Calculated properties

Crystal  Space group  Method  Result
Cd2Ge2As3P  C2  r2SCAN+rVV10  electron density of states mass 0.045 m_e; effective density of conduction states at 300 K 2.4e+17 per cm³; distance to the next conduction band 0.92 eV; hole mass 0.23 m_e; hole density of states mass 0.27 m_e; effective density of valence states at 300 K 3.6e+18 per cm³
ordered TlAlSe₀.₅Te₁.₅  P3m1  vdW-DF  lowest optical phonon at the zone centre (negative if imaginary) 10.39 cm⁻¹